Calculated properties

r2SCAN+rVV10 run on Cs2Se8Te (P-1) finished: Cs 5p PDOS per atom integrated over occupied states = 6.0, cesium 5p band centre (filled states only, valence band top at zero) = -8.88 eV, Te 5s PDOS per atom integrated over occupied states = 2.0, tellurium 5s band centre (filled states only, valence band top at zero) = -11.09 eV, Te 5p PDOS per atom integrated over occupied states = 3.8, tellurium 5p band centre (filled states only, valence band top at zero) = -3.14 eV
r²SCAN run on LaYCu3 (Cmcm) finished: La 5d PDOS per atom integrated over occupied states = 2.4, band center ε_5d − E_F of occupied La states = -2.26 eV, La 4f PDOS per atom integrated over occupied states = 0.2, band center ε_4f − E_F of occupied La states = -1.91 eV, Y 4d PDOS per atom integrated over occupied states = 2.1, band center ε_4d − E_F of occupied Y states = -1.81 eV
r²SCAN run on PdPt9Sb2 (P4/mmm) finished: Sb 5p PDOS per atom integrated over occupied states = 3.0, band center ε_5p − E_F of occupied Sb states = -5.78 eV
r²SCAN run on CuLa2Pt3 (Fmmm) finished: La 5d PDOS per atom integrated over occupied states = 2.0, band center ε_5d − E_F of occupied La states = -3.17 eV, La 4f PDOS per atom integrated over occupied states = 0.2, band center ε_4f − E_F of occupied La states = -2.49 eV, Pt 5d PDOS per atom integrated over occupied states = 9.0, band center ε_5d − E_F of occupied Pt states = -3.28 eV
r2SCAN+U run on Ce2O9Th3 (I-4m2) finished: Th 5f PDOS per atom integrated over occupied states = 0.6, thorium 5f band centre (filled states only, valence band top at zero) = -3.89 eV, O 2p PDOS per atom integrated over occupied states = 4.7, oxygen 2p band centre (filled states only, valence band top at zero) = -4.18 eV
r2SCAN+rVV10 run on C5H11NO2S (P21) finished: N 2p PDOS per atom integrated over occupied states = 3.9, nitrogen 2p band centre (filled states only, valence band top at zero) = -7.57 eV, S 3p PDOS per atom integrated over occupied states = 4.0, sulfur 3p band centre (filled states only, valence band top at zero) = -2.18 eV
r2SCAN+rVV10 run on C17H17ClIN3O (Cc) finished: C 2p PDOS per atom integrated over occupied states = 2.8, carbon 2p band centre (filled states only, valence band top at zero) = -5.43 eV, H 1s PDOS per atom integrated over occupied states = 0.7, hydrogen 1s band centre (filled states only, valence band top at zero) = -6.19 eV, O 2p PDOS per atom integrated over occupied states = 4.2, oxygen 2p band centre (filled states only, valence band top at zero) = -5.22 eV
r2SCAN+U run on As2F12Mn (I-42d) finished: F 2p PDOS per atom integrated over occupied states = 5.5, fluorine 2p band centre (filled states only, valence band top at zero) = -3.23 eV
r2SCAN+rVV10 run on C7H10O5 (P1) finished: C 2p PDOS per atom integrated over occupied states = 2.6, carbon 2p band centre (filled states only, valence band top at zero) = -5.12 eV, H 1s PDOS per atom integrated over occupied states = 0.6, hydrogen 1s band centre (filled states only, valence band top at zero) = -5.42 eV, O 2p PDOS per atom integrated over occupied states = 4.6, oxygen 2p band centre (filled states only, valence band top at zero) = -3.65 eV
r²SCAN run on NiPdSe4V (Imma) finished: Se 4p PDOS per atom integrated over occupied states = 4.5, band center ε_4p − E_F of occupied Se states = -3.61 eV
r2SCAN+rVV10 run on CaPb2Se6Sn3 (C2/m) finished: Se 4p PDOS per atom integrated over occupied states = 4.7, selenium 4p band centre (filled states only, valence band top at zero) = -2.93 eV
r2SCAN+rVV10 run on FrSSe2Sn (P-1) finished: Sn 5s PDOS per atom integrated over occupied states = 1.2, tin 5s band centre (filled states only, valence band top at zero) = -7.74 eV, Sn 5p PDOS per atom integrated over occupied states = 2.0, Se 4p PDOS per atom integrated over occupied states = 4.5, selenium 4p band centre (filled states only, valence band top at zero) = -1.90 eV, S 3p PDOS per atom integrated over occupied states = 4.8
r²SCAN run on NaTbSi2O6 (P21/c) finished: Tb 5d PDOS per atom integrated over occupied states = 1.2, terbium 5d band centre (filled states only, valence band top at zero) = -2.42 eV, Si 3p PDOS per atom integrated over occupied states = 0.9, silicon 3p band centre (filled states only, valence band top at zero) = -3.92 eV, O 2p PDOS per atom integrated over occupied states = 5.1, oxygen 2p band centre (filled states only, valence band top at zero) = -2.10 eV
r²SCAN run on HfPd4Sb4Zr2 (I-42m) finished: Sb 5s PDOS per atom integrated over occupied states = 1.6, antimony 5s band centre (filled states only, valence band top at zero) = -9.65 eV, Sb 5p PDOS per atom integrated over occupied states = 3.7, antimony 5p band centre (filled states only, valence band top at zero) = -2.92 eV
r2SCAN+U run on β-Co2O4Si finished: Co 3d PDOS per atom integrated over occupied states = 7.2, cobalt 3d band centre (filled states only, valence band top at zero) = -2.78 eV, Si 3p PDOS per atom integrated over occupied states = 0.9, silicon 3p band centre (filled states only, valence band top at zero) = -5.85 eV, O 2p PDOS per atom integrated over occupied states = 5.2, oxygen 2p band centre (filled states only, valence band top at zero) = -4.10 eV
r²SCAN run on CrPd2Pt (P4/mmm) finished: Cr 3d PDOS per atom integrated over occupied states = 4.8, band center ε_3d − E_F of occupied Cr states = -2.00 eV, Pd 4d PDOS per atom integrated over occupied states = 9.3, band center ε_4d − E_F of occupied Pd states = -2.97 eV, Pt 5d PDOS per atom integrated over occupied states = 9.0, band center ε_5d − E_F of occupied Pt states = -3.24 eV
r2SCAN+rVV10 run on HfKNaTe3 (C2/m) finished: K 3p PDOS per atom integrated over occupied states = 6.0, potassium 3p band centre (filled states only, valence band top at zero) = -13.93 eV, Hf 5d PDOS per atom integrated over occupied states = 2.6, Te 5s PDOS per atom integrated over occupied states = 1.8, tellurium 5s band centre (filled states only, valence band top at zero) = -10.43 eV, Te 5p PDOS per atom integrated over occupied states = 4.8
r²SCAN run on AgAu4Bi (P6/mmm) finished: Ag 4d PDOS per atom integrated over occupied states = 9.9, band center ε_4d − E_F of occupied Ag states = -4.63 eV, Au 5d PDOS per atom integrated over occupied states = 9.8, band center ε_5d − E_F of occupied Au states = -4.27 eV, Bi 6s PDOS per atom integrated over occupied states = 2.0, band center ε_6s − E_F of occupied Bi states = -11.05 eV
r2SCAN+rVV10 run on C7H10N2O5 (P2_1) finished: C 2p PDOS per atom integrated over occupied states = 2.5, carbon 2p band centre (filled states only, valence band top at zero) = -5.18 eV, H 1s PDOS per atom integrated over occupied states = 0.5, hydrogen 1s band centre (filled states only, valence band top at zero) = -5.93 eV, O 2p PDOS per atom integrated over occupied states = 4.7, oxygen 2p band centre (filled states only, valence band top at zero) = -3.58 eV
r²SCAN run on GeLa2Ru2 (C2/c) finished: La 5d PDOS per atom integrated over occupied states = 2.1, band center ε_5d − E_F of occupied La states = -2.32 eV, La 4f PDOS per atom integrated over occupied states = 0.2, band center ε_4f − E_F of occupied La states = -1.64 eV, Ru 4d PDOS per atom integrated over occupied states = 7.4, band center ε_4d − E_F of occupied Ru states = -2.04 eV
r²SCAN run on Zr2CoP (Amm2) finished: Zr 4d PDOS per atom integrated over occupied states = 3.1, band center ε_4d − E_F of occupied Zr states = -2.40 eV, Co 3d PDOS per atom integrated over occupied states = 7.8, band center ε_3d − E_F of occupied Co states = -2.33 eV, P 3p PDOS per atom integrated over occupied states = 3.8, band center ε_3p − E_F of occupied P states = -4.52 eV
r²SCAN run on BaIrO3 (P6_3/mmc) finished: Ba 5p PDOS per atom integrated over occupied states = 5.9, band center ε_5p − E_F of occupied Ba states = -12.45 eV, Ir 5d PDOS per atom integrated over occupied states = 6.7, band center ε_5d − E_F of occupied Ir states = -4.00 eV, O 2p PDOS per atom integrated over occupied states = 4.9, band center ε_2p − E_F of occupied O states = -4.13 eV
r2SCAN+rVV10 run on Cl6HgRuTl (C2) finished: Tl 6s PDOS per atom integrated over occupied states = 2.0, thallium 6s band centre (filled states only, valence band top at zero) = -3.94 eV, Tl 6p PDOS per atom integrated over occupied states = 0.8, Hg 5d PDOS per atom integrated over occupied states = 10, mercury 5d band centre (filled states only, valence band top at zero) = -6.47 eV, Ru 4d PDOS per atom integrated over occupied states = 6.5
r2SCAN+rVV10 run on AgP3Se6 (C2) finished: Ag 4d PDOS per atom integrated over occupied states = 9.9, silver 4d band centre (filled states only, valence band top at zero) = -3.49 eV, P 3p PDOS per atom integrated over occupied states = 3.0, Se 4p PDOS per atom integrated over occupied states = 4.3, selenium 4p band centre (filled states only, valence band top at zero) = -3.24 eV
r²SCAN run on CaCu6La4S10 (P-1) finished: La 5d PDOS per atom integrated over occupied states = 1.8, La 4f PDOS per atom integrated over occupied states = 0.2, lanthanum 4f band centre (filled states only, valence band top at zero) = -1.96 eV, Cu 3d PDOS per atom integrated over occupied states = 9.7, copper 3d band centre (filled states only, valence band top at zero) = -2.05 eV, S 3p PDOS per atom integrated over occupied states = 4.9
r²SCAN run on ScTi2PtN (I4/mcm) finished: N 2p PDOS per atom integrated over occupied states = 4.2, band center ε_2p − E_F of occupied N states = -4.99 eV
r²SCAN run on AlLa2Ni8Rh (Cmmm) finished: La 5d PDOS per atom integrated over occupied states = 2.5, band center ε_5d − E_F of occupied La states = -2.79 eV, La 4f PDOS per atom integrated over occupied states = 0.2, band center ε_4f − E_F of occupied La states = -1.80 eV, Ni 3d PDOS per atom integrated over occupied states = 8.8, band center ε_3d − E_F of occupied Ni states = -1.78 eV
r²SCAN run on N2NbTi (P4/mmm) finished: Ti 3d PDOS per atom integrated over occupied states = 2.5, band center ε_3d − E_F of occupied Ti states = -3.75 eV, Nb 4d PDOS per atom integrated over occupied states = 3.4, band center ε_4d − E_F of occupied Nb states = -4.71 eV, N 2p PDOS per atom integrated over occupied states = 4.2, band center ε_2p − E_F of occupied N states = -6.00 eV
r²SCAN run on B6Nb2Ta2Ti (Cmmm) finished: Ti 3d PDOS per atom integrated over occupied states = 2.8, band center ε_3d − E_F of occupied Ti states = -3.18 eV, Ta 5d PDOS per atom integrated over occupied states = 3.9, band center ε_5d − E_F of occupied Ta states = -3.40 eV, Nb 4d PDOS per atom integrated over occupied states = 4.1, band center ε_4d − E_F of occupied Nb states = -3.23 eV
r²SCAN run on Mg4Pt2GaSi (P-6m2) finished: Pt 5d PDOS per atom integrated over occupied states = 9.2, band center ε_5d − E_F of occupied Pt states = -4.26 eV, Ga 4s PDOS per atom integrated over occupied states = 1.5, band center ε_4s − E_F of occupied Ga states = -7.01 eV, Ga 4p PDOS per atom integrated over occupied states = 3.1, band center ε_4p − E_F of occupied Ga states = -3.35 eV
r2SCAN+U run on F6LuU (Fm-3m) finished: Lu 5d PDOS per atom integrated over occupied states = 0.9, lutetium 5d band centre (filled states only, valence band top at zero) = -7.38 eV, Lu 4f PDOS per atom integrated over occupied states = 14, lutetium 4f band centre (filled states only, valence band top at zero) = -5.13 eV, U 6d PDOS per atom integrated over occupied states = 0.8, uranium 6d band centre (filled states only, valence band top at zero) = -7.41 eV
r2SCAN+rVV10 run on C8H34Al2N6O16P4 (P-1) finished: C 2p PDOS per atom integrated over occupied states = 3.0, carbon 2p band centre (filled states only, valence band top at zero) = -4.67 eV, P 3p PDOS per atom integrated over occupied states = 1.1, phosphorus 3p band centre (filled states only, valence band top at zero) = -4.77 eV, O 2p PDOS per atom integrated over occupied states = 5.1, oxygen 2p band centre (filled states only, valence band top at zero) = -2.49 eV